First-principles data

ordered Al0.5Ga0.5As0.5Sb0.5 [Cc] | DFT-LDA | Vickers hardness (empirical estimate) 5.752 GPa | longitudinal speed of sound in a polycrystal 4.863 km/s | transverse speed of sound in a polycrystal 2.798 km/s | elastic Debye temperature 316.2 K